First-principles data

AuRu [P-6m2] by DFT (PBEsol) → unit-cell volume (2 atoms) 30.34 Å³